Simulation summary

DFT (r2SCAN) run on SrAg2SiS4 (space group I222, No. 23) finished: stiffness matrix element C44 = 21.8 GPa, stiffness matrix element C55 = 21.5 GPa, stiffness matrix element C66 = 21.0 GPa
r2SCAN+rVV10 run on Ti–Al–La–O glass (22.4 at.% Ti, 8.5 at.% Al, 4.6 at.% La and 64.5 at.% O) (remark: a learned potential made the glass) finished: harmonic phonon specific heat at 100 K = 0.214 J/g·K, harmonic phonon specific heat at 150 K = 0.347 J/g·K, harmonic phonon specific heat at 200 K = 0.456 J/g·K, harmonic phonon specific heat at 250 K = 0.540 J/g·K, harmonic phonon specific heat at 300 K = 0.603 J/g·K, harmonic phonon specific heat at 400 K = 0.684 J/g·K
DFT (r2SCAN) run on Sr2Al2Si3 (space group C2/m, No. 12) finished: mean imaginary part of the interband dielectric function from 800 to 2500 nm = 7.7
DFT (r2SCAN) run on ordered Cd0.5Mg0.5Se0.5Te0.5 (space group I212121, No. 24) finished: mh* (harmonic average over directions) = 0.386 m_e
r2SCAN+rVV10 run on C8H10N2 (space group P21/c, No. 14) (remark: without LO-TO splitting) finished: highest phonon wavenumber at q = 0 (without LO–TO splitting) = 3092 cm-1
r2SCAN+U run on Ca10V6O25 (space group P-6, No. 174) finished: heat of formation = -3.03 eV/atom
r2SCAN with spin–orbit coupling run on SnO (tin(II) oxide) (space group Pca21, No. 29), holes finished: Seebeck coefficient (1e+18 cm⁻³ doping, 900 K) = 682 μV K⁻¹, Seebeck coefficient (1e+19 cm⁻³ doping, 900 K) = 484 μV K⁻¹, Seebeck coefficient (1e+20 cm⁻³ doping, 900 K) = 288 μV K⁻¹, Seebeck coefficient (1e+21 cm⁻³ doping, 900 K) = 112 μV K⁻¹
r2SCAN+rVV10 run on Si3O4N2H2 (space group I-42d) finished: calculated band gap = 4.69 eV
r2SCAN+rVV10 shifted to the HSE06 gap run on CsSnBrF2 (space group Cm) finished: refractive index n (λ → ∞) = 1.80, optical permittivity ε_opt = 3.25, n at 589 nm = 1.85, optical anisotropy Δn in the long-wavelength limit = 0.160, double refraction for 589 nm light = 0.191, νd = 24
r2SCAN+D4 run on BeTe (beryllium telluride) (space group P42/mnm, No. 136) finished: volume = 23.5 Å3/atom
DFT (PBEsol) run on Zr3NbAl2C2 (space group P3m1), (11-20) surface, 8.1 Å film finished: specific surface energy = 2.29 J/m²
DFT (r2SCAN) run on LaZrTiIr2 (space group I-4m2, No. 119) (remark: metallic, and in good metals electrons carry most of the heat) finished: bulk/shear modulus ratio = 4.44, speed of longitudinal sound waves = 4.16 km/s, shear sound velocity = 1.73 km/s, vm = 1.96 km/s, T_Debye = 210 K, minimum lattice contribution to the thermal conductivity = 0.55 W/m·K
DFT (r2SCAN) run on BaAgF4 (space group I4/mcm, No. 140) finished: energy above the hull (EAH) = 0.0 meV/atom, cohesion energy = 4.17 eV/atom, ρ_calc = 5.03 g/cc
r2SCAN+rVV10 run on amorphous Ge34As26Te40 (remark: a learned potential made the glass; this method failed its lab check; its conductivities tend to be low) finished: κAF at 600 K = 0.151 W/m·K
DFT (r2SCAN) run on Ge(SO4)2 (space group R3) finished: band center of the strongest IR absorption = 1002 cm-1, intensity of the strongest IR band = 2007 km/mol, total infrared absorption intensity = 8462 km/mol, largest ωLO among the polar modes = 1410 cm-1
PBEsol+DMFT run on LaFeF6 (space group Fm-3m, No. 225) finished: largest screened d-shell local moment in the paramagnetic phase = 4.809 μB, largest instantaneous d-shell moment m_inst = 4.827 μB
r2SCAN+U+rVV10 run on Tl3MnIn3Cl8 (space group R-3m, No. 166) finished: ab-plane hole mass = 0.72 m_e, effective mass of holes in the c direction = 0.61 m_e
DFT (r2SCAN) run on Dy3NiAlS7 (space group P63, No. 173) finished: total magnetic moment μ_tot excluding 4f electrons = 0.00 μB per formula unit
DFT (r2SCAN) run on K2Nb2O5 (space group P4/mmm, No. 123) finished: volume = 14.4 Å3/atom
r2SCAN+U run on Cu3ZnSi4O12 (space group Pmn21) (remark: the magnetic order is undecided) finished: total magnetic moment per atom = 0.05 μB per atom
r2SCAN+rVV10 run on ilmenite-type zinc metatitanate (space group R-3, No. 148) finished: heat of formation = -2.71 eV/atom; vs measured: formation enthalpy = -309.1 kcal/mol (298 K)
r2SCAN+U run on Mn2(SO4)3 (dimanganese trisulfate) (space group C2/c, No. 15) finished: EFG tensor eigenvalue Vzz for Mn = 1.41 ×10²¹ V/m², Mn quadrupolar asymmetry parameter ηQ = 0.85, modulus of the manganese nuclear quadrupole coupling e²Qq/h = 11.3 MHz, highest nuclear quadrupole resonance frequency of manganese = 3.06 MHz
DFT (r2SCAN) run on Sc3Ru4In (space group Im-3m, No. 229) (remark: the magnetic order is undecided) finished: largest atomic magnetic moment = 0.24 μB, net magnetization = 0.07 T, absolute spin polarisation at the Fermi level = 32 %, E(lowest non-FM order) − E(FM) = 1 meV per magnetic atom
r2SCAN+rVV10 and r2SCAN run on Cu2WSe4 (space group P-42m) (remark: signs depend on the cell's orientation) finished: piezoelectric modulus d14 = 3.9 pC/N, piezoelectric modulus d36 = 6.1 pC/N